Simulation summary

r2SCAN+rVV10 run on RhAuS2 (P63/mmc) finished: unit cell volume (Z = 2) = 149.8 Å³
GFN1-xTB (tight binding) run on BP (P63/mmc) (remark: doubtful: it relaxed to a cell whose proportions differ from the given one's by over 8%) finished: unit cell volume (4 atoms) = 42.63 Å³
rVV10 run on GaZnNiRu (F-43m) finished: unit cell volume = 213.4 Å³, number of atoms in the cell = 16
rVV10 run on Mo2TaSe2Te4 (P3m1) finished: unit cell volume = 234.1 Å³, number of atoms in the cell = 9, volume per atom = 26.01 Å³
WC run on δ-SnAu finished: unit cell volume = 92.06 Å³, number of formula units Z = 2
r2SCAN+rVV10 run on Ba2HgSe3 (Pnma) finished: unit cell volume (Z = 4) = 747.1 Å³
r2SCAN run on HgKSb (P63/mmc) finished: unit cell volume = 207.7 Å³, number of atoms in the cell = 6, volume per atom = 34.62 Å³
Stillinger-Weber (force field) run on ZnCd2SeTe2 (Imm2) finished: unit cell volume = 359.1 Å³, number of formula units Z = 2
PBEsol run on AgCNS (R3m) finished: unit cell volume (hexagonal axes, 12 atoms) = 259.4 Å³
PBE0 run on anatase HfO2 finished: unit cell volume = 168.6 Å³, number of atoms in the cell = 12
PBEsol run on Cu6Ir (R-3m) finished: unit cell volume (hexagonal axes) = 249.5 Å³, number of atoms in the cell = 21
r2SCAN run on Th5Cu2As2O8 (I4/mmm) finished: unit cell volume = 529.4 Å³, number of atoms in the cell = 34
r2SCAN+rVV10 run on Ag3CoAl4 (P4/mmm) finished: unit cell volume = 119.1 Å³, number of formula units Z = 1
r2SCAN+rVV10 run on SnYLaBaOS (P4/mmm) finished: unit cell volume (24 atoms) = 644.6 Å³
r2SCAN run on LuTa2N2 (R-3m) finished: unit cell volume (hexagonal axes, 15 atoms) = 196.1 Å³, volume per atom = 13.07 Å³
r2SCAN run on AuBaO4 (P-1) finished: unit cell volume (12 atoms) = 191.4 Å³, volume per atom = 15.95 Å³
PET-MAD-S 1.6 (machine-learned potential) run on AlGa3Sb4 (P-4m2) finished: unit cell volume = 232.5 Å³, number of formula units Z = 1, volume per atom = 29.07 Å³
PBEsol run on CrNbSi3C5 (P3m1) finished: unit cell volume (Z = 1) = 110.7 Å³
PBE run on Sc4YN5 (C2/m) finished: unit cell volume (Z = 2) = 243.0 Å³
LDA run on CdI2-type CoBr2 finished: unit cell volume (3 atoms) = 63.90 Å³, volume per atom = 21.30 Å³
r2SCAN+U run on AlNiBO4 (Pnma) finished: unit cell volume (28 atoms) = 240.5 Å³
r2SCAN run on PdNi3Ti2HfAs4 (Pm) finished: unit cell volume (Z = 1) = 169.5 Å³
MACE-MPA-0 (machine-learned potential) run on NiFe2Ru (P4/mmm) finished: unit cell volume (4 atoms) = 49.19 Å³, volume per atom = 12.30 Å³
mBEEF run on kesterite Cu2ZnSnSe4 (I-4) finished: unit cell volume = 373.7 Å³, number of atoms in the cell = 16
HSE06+D3 run on Pb3SI3Br (P21/m) finished: unit cell volume (Z = 2) = 532.2 Å³
r2SCAN run on Cu4Pr2As5 (I4/mmm) finished: unit cell volume (Z = 2) = 415.1 Å³, volume per atom = 18.87 Å³
r2SCAN run on Pd4NiV (C2/m) finished: unit cell volume = 168.6 Å³, number of formula units Z = 2, volume per atom = 14.05 Å³
PBEsol run on Cd3HgS2Se2 (P3m1) finished: unit cell volume = 213.4 Å³, number of atoms in the cell = 8
r2SCAN+rVV10 run on Nb2NaTe4 (P3m1) finished: unit cell volume (Z = 1) = 190.3 Å³, volume per atom = 27.19 Å³
PBEsol run on Sn (Cmmm) finished: unit cell volume = 55.76 Å³, number of atoms in the cell = 2
optB86b-vdW run on TaNbW2 (Imm2) finished: unit cell volume = 134.2 Å³, number of formula units Z = 2
r2SCAN run on Nb3BiNa11KO16 (C2) finished: unit cell volume (Z = 2) = 818.6 Å³